formula	space group	functional	result
ZrEr3Na3S8	No. 166	r2SCAN shifted to the HSE06 gap	refractive index at 589 nm (across c) 2.51; refractive index at 589 nm (along c) 2.28
AuBiOSe	No. 4	r2SCAN shifted to the HSE06 gap	refractive index at 589 nm (at 24° from c) 3.33; refractive index at 589 nm (at 19° from a) 3.59; refractive index at 589 nm (along b) 3.59
CrPbCsF6	No. 74	r2SCAN+U shifted to the HSE06 gap	refractive index at 589 nm (along a) 1.60; refractive index at 589 nm (along b) 1.63; refractive index at 589 nm (along c) 1.62
RuW2Se4	P-1	r2SCAN shifted to the HSE06 gap	refractive index at 589 nm (nearly perpendicular to the ab plane) 3.30; refractive index at 589 nm (at 25° from a) 3.88; refractive index at 589 nm (at 30° from b) 4.72
ULa3Tl3S8	No. 166	r2SCAN+rVV10 shifted to the HSE06 gap	refractive index at 589 nm (across c) 2.40; refractive index at 589 nm (along c) 2.34
Co2Sr3O6	No. 12	r2SCAN+U shifted to the HSE06 gap	refractive index at 589 nm (at 4° from a) 2.10; refractive index at 589 nm (along b) 2.35; refractive index at 589 nm (nearly perpendicular to the ab plane) 2.61
NbRbOBr4	No. 5	r2SCAN+rVV10 shifted to the HSE06 gap	refractive index at 589 nm (along b) 2.02; refractive index at 589 nm (perpendicular to the ab plane) 2.29; refractive index at 589 nm (along a) 2.40
LaRbTeCl2	No. 63	r2SCAN+rVV10 shifted to the HSE06 gap	refractive index at 589 nm (along a) 2.36; refractive index at 589 nm (along b) 1.95; refractive index at 589 nm (along c) 2.34
ScCu2LaO2Se2	No. 99	r2SCAN shifted to the HSE06 gap	refractive index at 589 nm (across c) 3.27; refractive index at 589 nm (along c) 2.97
Cu3Sr6P5	No. 105	r2SCAN+rVV10 shifted to the HSE06 gap	refractive index at 589 nm (across c) 3.42; refractive index at 589 nm (along c) 3.66
Au3RbCs2	No. 123	r2SCAN shifted to the HSE06 gap with spin–orbit coupling	refractive index at 589 nm (across c) 3.11; refractive index at 589 nm (along c) 3.19
CsBr3	No. 62	r2SCAN+rVV10 shifted to the HSE06 gap	refractive index at 589 nm (along a) 2.45; refractive index at 589 nm (along b) 1.67; refractive index at 589 nm (along c) 2.33
Rb6AgF8	P-1	r2SCAN shifted to the HSE06 gap	refractive index at 589 nm (at 28° from c) 1.46; refractive index at 589 nm (at 38° from a) 1.52; refractive index at 589 nm (at 4° from b) 1.52
apatite-type Mn3Ba5O12F	-	r2SCAN+U shifted to the HSE06 gap	refractive index at 589 nm (across c) 1.94; refractive index at 589 nm (along c) 1.95
Cs2SnAs2O6	P-3m1	r2SCAN shifted to the HSE06 gap	refractive index at 589 nm (across c) 1.90; refractive index at 589 nm (along c) 1.84
PdCs2H2	No. 58	r2SCAN+rVV10 shifted to the HSE06 gap	refractive index at 589 nm (along a) 2.27; refractive index at 589 nm (along b) 2.00; refractive index at 589 nm (along c) 2.28